Calculated properties

At the PET-MAD-S 1.6 (machine-learned potential) level, TiW2 (P-3m1) shows a unit cell volume (Z = 1) of 47.92 Å³.

According to PBEsol, NO5Sc5 (C2/m) has a volume of the unit cell (Z = 2) of 250.7 Å³.

At the r2SCAN level, CuPt (Pm-3m) shows a cell volume V of 26.76 Å³ and a number of atoms in the cell of 2.

At the r2SCAN+rVV10 level, Mn3S4 (C2/m) shows a unit cell volume (14 atoms) of 280.3 Å³ and a volume per atom of 20.02 Å³.

According to SevenNet-l3i5 (machine-learned potential), AlAs2Ga3In4P6 (Pm) has a unit-cell volume of 390.0 Å³, a number of formula units Z of 1 and a volume per atom of 24.37 Å³.

According to PBEsol, CsRb5Au4I2 (C2) has a volume of the conventional unit cell of 1062 Å³ and a number of formula units Z of 2.

At the r2SCAN+rVV10 level, Br3Ce2O (C2/m) shows a unit cell volume (Z = 4) of 655.9 Å³.

According to HSE06, PtRhTi2 (P4/mmm) has a conventional cell volume (4 atoms) of 59.57 Å³.

At the r2SCAN level, B4CeCr (Pbam) shows a unit cell volume of 246.2 Å³ and a number of formula units Z of 4.

According to r2SCAN+rVV10, SrGe2Cl6 (C2/m) has a unit-cell volume of 480.4 Å³ and a number of formula units Z of 2.

According to r2SCAN+D4, galena (lead(II) sulfide) has a cell volume V (8 atoms) of 210.7 Å³.

According to HSE06, Cd2HgSSeTe2Zn (Pmm2) has a unit cell volume of 236.1 Å³ and a number of formula units Z of 1.

At the r2SCAN level, AlSiTe3 (P-31m) shows a cell volume (Z = 2) of 306.1 Å³.

At the PET-OMat-S (machine-learned potential) level, vanadium diantimonide (I4/mcm) shows a volume of the conventional unit cell (12 atoms) of 244.7 Å³.

At the r2SCAN level, CaCl6GeIn2 (R3) shows a unit cell volume (hexagonal axes, 30 atoms) of 876.2 Å³ and a volume per atom of 29.21 Å³.

At the PBEsol level, Ca3RuS6 (R-3c) shows a cell volume V (hexagonal axes) of 1279 Å³, a number of formula units Z of 6 and a volume per atom of 21.32 Å³.